Calculated properties

According to r2SCAN+rVV10 with HSE06 band edges, a film of β-PbF₂(110) on monoclinic As₂S₃(010) has a valence band offset of PbF₂ with respect to As₂S₃ of -1.10 eV and a conduction band offset of PbF₂ with respect to As₂S₃ of 1.63 eV.
According to r2SCAN+rVV10 with HSE06 band edges, a film of TiO₂(100) (P4₂/mnm) on cubic LaAlO₃(110) has a valence band offset of TiO₂ with respect to LaAlO₃ of -0.000475 eV and a conduction band offset of TiO₂ with respect to LaAlO₃ of -1.49 eV.